Computed values

Compound & Symmetry & Theory & Remark & Result \\
\hline
LiZrNbN3 & Imm2 & DFT (PBEsol) & - & magnetic moment 0.00 μB/formula unit \\
tetragonal Bi2 O6 Zn1 & P4$_2$/mnm, tetragonal & DFT (r2SCAN) & - & total spin moment 0.00 μB/formula unit \\
orthorhombic S2 Sc2 Se1 & Fddd, orthorhombic & r2SCAN+rVV10 & - & total spin moment 0.00 μB/formula unit \\
PdPtS2 & Pmmm & rev-vdW-DF2 & - & magnetic moment 0.00 μB per formula unit \\
tetragonal Ba2 Cu1 Fe1 O3 S1 & P4/nmm, tetragonal & mBEEF & another spin order may be lower & total magnetic moment 4.94 μB per formula unit \\
hexagonal Cs1 S2 Tm1 & P6$_3$/mmc, hexagonal & DFT (LDA) & other calculations of this phase find no net moment & magnetic moment per formula unit 1.97 μB \\
ScSbSe2 & R-3m & r2SCAN+rVV10 & - & total spin moment 0.00 μB per formula unit \\
trigonal Co1 La1 Mn1 O6 & P312, trigonal & r2SCAN+U & the magnetic order is undecided & magnetic moment 1.00 μB/formula unit \\
orthorhombic Bi1 O4 Ta1 & Cmc2$_1$, orthorhombic & r2SCAN+D3 & - & net magnetic moment 0.00 μB/formula unit \\
hexagonal Cd2 Mn1 Se3 & P6$_3$mc, hexagonal & DFT (LDA) & not the ground state & net moment per formula unit 5.00 μB \\
BaMnP2Se8 & P-3 & HISS & - & total spin moment 3.0 μB per formula unit \\
tetragonal Ba2 Fe1 Nb1 O6 & P4/mmm, tetragonal & LAK & other calculations of this phase find no net moment & total magnetic moment 4.84 μB per formula unit \\